First-principles data

Within r²SCAN shifted to the HSE06 gap, rhombohedral K2AmTe3O12 in R-3m, #166 is found to have a refractive index at long wavelengths of 1.81, an electronic permittivity of 3.27, a refractive index at 589 nm of 1.85, a birefringence at long wavelengths of 0.086, a birefringence at 589 nm of 0.108 and a Abbe number of 24.
orthorhombic BaSr2MgSe4 (barium strontium magnesium selenide) in Cmcm, #63 was studied in r²SCAN+rVV10 shifted to the HSE06 gap, where its refractive index at long wavelengths equals 2.19, its electronic permittivity equals 4.79, its refractive index at 589 nm equals 2.30, its birefringence at long wavelengths equals 0.021, its birefringence at 589 nm equals 0.018 and its Abbe number equals 15.
orthorhombic ZrGeTeSe3 in Cmc2_1, #36 was studied in r²SCAN+rVV10 shifted to the HSE06 gap, where its refractive index at long wavelengths equals 3.26, its electronic permittivity equals 10.6, its refractive index at 589 nm equals 3.78, its birefringence at long wavelengths equals 0.447, its birefringence at 589 nm equals 0.589 and its onset of direct absorption at 1 per μm equals 1.33 eV.
Na2LiAlF6 in P21/c was studied in r²SCAN shifted to the HSE06 gap, where its refractive index at long wavelengths equals 1.36, its electronic permittivity equals 1.85, its refractive index at 589 nm equals 1.37, its birefringence at long wavelengths equals 0.001, its birefringence at 589 nm equals 0.001 and its Abbe number equals 140.
Within r²SCAN+U+rVV10 shifted to the HSE06 gap, trigonal RbTlMn2Br8 (rubidium thallium manganese bromide) in P-3, #147 is found to have a refractive index at long wavelengths of 2.05, an electronic permittivity of 4.21, a refractive index at 589 nm of 2.39, a birefringence at long wavelengths of 0.073, a birefringence at 589 nm of 0.584 and an onset of direct absorption at 1 per μm of 1.85 eV.
monoclinic Rb3TaBr2F6 in C2/m, #12 was studied in r²SCAN shifted to the HSE06 gap, where its refractive index at long wavelengths equals 1.48, its electronic permittivity equals 2.18, its refractive index at 589 nm equals 1.49, its birefringence at long wavelengths equals 0.020, its birefringence at 589 nm equals 0.022 and its Abbe number equals 46.
Fr2GaF5 in P4/mmm was studied in r²SCAN shifted to the HSE06 gap, where its refractive index at long wavelengths equals 1.48, its electronic permittivity equals 2.20, its refractive index at 589 nm equals 1.49, its birefringence at long wavelengths equals 0.008, its birefringence at 589 nm equals 0.008 and its Abbe number equals 83.
Within r²SCAN+rVV10 shifted to the HSE06 gap, cubic Fr2NaPuCl6 (francium sodium plutonium chloride) in Fm-3m, #225 is found to have a refractive index at long wavelengths of 1.65, an electronic permittivity of 2.71, a refractive index at 589 nm of 1.66, a Abbe number of 57, an onset of direct absorption at 1 per μm of 4.03 eV and a theoretical onset above band gap of 0.27 eV.
Within r²SCAN+rVV10 shifted to the HSE06 gap, monoclinic K2CeEr2S6 (potassium cerium erbium sulfide) in C2/m, #12 is found to have a refractive index at long wavelengths of 2.19, an electronic permittivity of 4.78, a refractive index at 589 nm of 2.34, a birefringence at long wavelengths of 0.213, a birefringence at 589 nm of 0.311 and an onset of direct absorption at 1 per μm of 2.74 eV.
Within r²SCAN+rVV10 shifted to the HSE06 gap, monoclinic C7H3ClN4 in P2_1/c, #14 is found to have a refractive index at long wavelengths of 1.95, an electronic permittivity of 3.78, a refractive index at 589 nm of 2.11, a birefringence at long wavelengths of 0.484, a birefringence at 589 nm of 0.732 and an onset of direct absorption at 1 per μm of 2.73 eV.
Within r²SCAN shifted to the HSE06 gap, La(CN2)Br in P21/m is found to have a refractive index at long wavelengths of 2.14, an electronic permittivity of 4.58, a refractive index at 589 nm of 2.20, a birefringence at long wavelengths of 0.432, a birefringence at 589 nm of 0.483 and a Abbe number of 25.
orthorhombic Rb2PdI2Cl2 in Pmm2, #25 was studied in r²SCAN+rVV10 shifted to the HSE06 gap, where its refractive index at long wavelengths equals 1.87, its electronic permittivity equals 3.49, its refractive index at 589 nm equals 1.97, its birefringence at long wavelengths equals 0.308, its birefringence at 589 nm equals 0.426 and its onset of direct absorption at 1 per μm equals 2.76 eV.
Within r²SCAN+rVV10 shifted to the HSE06 gap, monoclinic Pb2CdO2Cl2 in C2/m, #12 is found to have a refractive index at long wavelengths of 2.13, an electronic permittivity of 4.54, a refractive index at 589 nm of 2.21, a birefringence at long wavelengths of 0.057, a birefringence at 589 nm of 0.056 and a Abbe number of 20.
Within r²SCAN shifted to the HSE06 gap, cubic LiBa2AgH6 (lithium barium silver hydride) in Fm-3m, #225 is found to have a refractive index at long wavelengths of 2.34, an electronic permittivity of 5.49, a refractive index at 589 nm of 2.67, an onset of direct absorption at 1 per μm of 2.10 eV, a theoretical onset above band gap of 0.04 eV and an onset of direct absorption at 10 per μm of 2.93 eV.
Within r²SCAN shifted to the HSE06 gap, tetragonal TlZrTaO6 (thallium zirconium tantalum oxide) in P4_2nm, #102 is found to have a refractive index at long wavelengths of 2.18, an electronic permittivity of 4.77, a refractive index at 589 nm of 2.25, a birefringence at long wavelengths of 0.074, a birefringence at 589 nm of 0.072 and a Abbe number of 23.
Within r²SCAN+rVV10 shifted to the HSE06 gap, C8H9NO6 in Pc is found to have a refractive index at long wavelengths of 1.67, an electronic permittivity of 2.80, a refractive index at 589 nm of 1.71, a birefringence at long wavelengths of 0.206, a birefringence at 589 nm of 0.219 and a Abbe number of 24.
monoclinic C12H13NO3 in P2_1, #4 was studied in r²SCAN+rVV10 shifted to the HSE06 gap, where its refractive index at long wavelengths equals 1.70, its electronic permittivity equals 2.88, its refractive index at 589 nm equals 1.73, its birefringence at long wavelengths equals 0.201, its birefringence at 589 nm equals 0.222 and its Abbe number equals 30.
Zn2MnNbO6 in P1 was studied in r²SCAN+U shifted to the HSE06 gap, where its refractive index at long wavelengths equals 2.22, its electronic permittivity equals 4.95, its refractive index at 589 nm equals 2.31, its birefringence at long wavelengths equals 0.159, its birefringence at 589 nm equals 0.188 and its Abbe number equals 17.
C8H8Cu2N8 in P21/c was studied in r²SCAN+rVV10 shifted to the HSE06 gap, where its refractive index at long wavelengths equals 1.76, its electronic permittivity equals 3.10, its refractive index at 589 nm equals 1.80, its birefringence at long wavelengths equals 0.085, its birefringence at 589 nm equals 0.089 and its Abbe number equals 27.
Within r²SCAN shifted to the HSE06 gap, monoclinic Yb(SeO3)F in P2_1/c, #14 is found to have a refractive index at long wavelengths of 1.80, an electronic permittivity of 3.23, a refractive index at 589 nm of 1.82, a birefringence at long wavelengths of 0.129, a birefringence at 589 nm of 0.133 and a Abbe number of 43.
Within r²SCAN shifted to the HSE06 gap, YCu2ScO2Se2 in P4mm is found to have a refractive index at long wavelengths of 2.71, an electronic permittivity of 7.34, a refractive index at 589 nm of 2.99, a birefringence at long wavelengths of 0.070, a birefringence at 589 nm of 0.161 and an onset of direct absorption at 1 per μm of 2.34 eV.
CuPt-type In0.5Ga0.5P was studied in r²SCAN shifted to the HSE06 gap, where its refractive index at long wavelengths equals 3.02, its electronic permittivity equals 9.09, its refractive index at 589 nm equals 3.36, its birefringence at long wavelengths equals 0.017, its birefringence at 589 nm equals 0.050 and its onset of direct absorption at 1 per μm equals 1.66 eV.
Within r²SCAN+U shifted to the HSE06 gap, monoclinic Sr2YUO6 (strontium yttrium uranium oxide) in P2_1/c, #14 is found to have a refractive index at long wavelengths of 1.93, an electronic permittivity of 3.74, a refractive index at 589 nm of 1.97, a birefringence at long wavelengths of 0.016, a birefringence at 589 nm of 0.017 and a Abbe number of 39.
rhombohedral PdSi64 (palladium silicide) in R-3m, #166 was studied in r²SCAN shifted to the HSE06 gap, where its refractive index at long wavelengths equals 3.42, its electronic permittivity equals 11.7, its refractive index at 589 nm equals 3.91, its birefringence at long wavelengths equals 0.054, its birefringence at 589 nm equals 0.084 and its onset of direct absorption at 1 per μm equals 1.91 eV.
monoclinic RbAgRuCl6 (rubidium silver ruthenium chloride) in C2, #5 was studied in r²SCAN+rVV10 shifted to the HSE06 gap, where its refractive index at long wavelengths equals 2.20, its electronic permittivity equals 4.84, its refractive index at 589 nm equals 1.96, its birefringence at long wavelengths equals 0.365, its birefringence at 589 nm equals 0.200 and its onset of direct absorption at 1 per μm equals 1.47 eV.
Within r²SCAN shifted to the HSE06 gap, cubic Cs2NaCmF6 in Fm-3m, #225 is found to have a refractive index at long wavelengths of 1.52, an electronic permittivity of 2.31, a refractive index at 589 nm of 1.53, a Abbe number of 81, an onset of direct absorption at 1 per μm of 7.76 eV and a theoretical onset above band gap of 1.26 eV.
orthorhombic FrAuPaTe3 (francium gold protactinium telluride) in Cmcm, #63 was studied in r²SCAN+rVV10 shifted to the HSE06 gap, where its refractive index at long wavelengths equals 2.68, its electronic permittivity equals 7.17, its refractive index at 589 nm equals 2.91, its birefringence at long wavelengths equals 0.275, its birefringence at 589 nm equals 0.307 and its onset of direct absorption at 1 per μm equals 1.72 eV.
tetragonal Bi2InO4Cl in P4/mmm, #123 was studied in r²SCAN shifted to the HSE06 gap, where its refractive index at long wavelengths equals 2.23, its electronic permittivity equals 4.98, its refractive index at 589 nm equals 2.31, its birefringence at long wavelengths equals 0.082, its birefringence at 589 nm equals 0.080 and its Abbe number equals 20.
orthorhombic K2Li4SbAs in Pmm2, #25 was studied in r²SCAN shifted to the HSE06 gap, where its refractive index at long wavelengths equals 2.45, its electronic permittivity equals 6.01, its refractive index at 589 nm equals 2.89, its birefringence at long wavelengths equals 0.040, its birefringence at 589 nm equals 0.258 and its onset of direct absorption at 1 per μm equals 1.95 eV.
orthorhombic Sr2GaSbS5 in Cmc2_1, #36 was studied in r²SCAN shifted to the HSE06 gap, where its refractive index at long wavelengths equals 2.56, its electronic permittivity equals 6.53, its refractive index at 589 nm equals 2.78, its birefringence at long wavelengths equals 0.173, its birefringence at 589 nm equals 0.232 and its onset of direct absorption at 1 per μm equals 2.45 eV.
Within r²SCAN+rVV10 shifted to the HSE06 gap, triclinic C10H8Cl3N3OS in P-1, #2 is found to have a refractive index at long wavelengths of 2.01, an electronic permittivity of 4.04, a refractive index at 589 nm of 2.40, a birefringence at long wavelengths of 0.703, a birefringence at 589 nm of 1.452 and an onset of direct absorption at 1 per μm of 2.24 eV.
Within r²SCAN+U shifted to the HSE06 gap, rhombohedral FeSiP3O11 in R-3c, #167 is found to have a refractive index at long wavelengths of 1.64, an electronic permittivity of 2.69, a refractive index at 589 nm of 1.66, a birefringence at long wavelengths of 0.003, a birefringence at 589 nm of 0.004 and a Abbe number of 39.